LaRh$_{5}$Sb$_{2}$ (lanthanum rhodium antimonide) (Immm, no. 71) by DFT (r2SCAN) → occupation n_5d per La atom 2.1, centroid of the occupied La 5d PDOS (E$_{F}$ = 0) -2.40 eV, occupation n_4f per La atom 0.2, centroid of the occupied La 4f PDOS (E$_{F}$ = 0) -1.56 eV, occupation n_4d per Rh atom 8.4, centroid of the occupied Rh 4d PDOS (E$_{F}$ = 0) -2.34 eV
VFeRuSi (vanadium iron ruthenium silicide) (F$\bar{4}$3m, no. 216) by DFT (r2SCAN) → intensity reflection coefficient at 450 nm 57 %, intensity reflection coefficient at 550 nm 54 %, intensity reflection coefficient at 633 nm 55 %, intensity reflection coefficient at 650 nm 55 %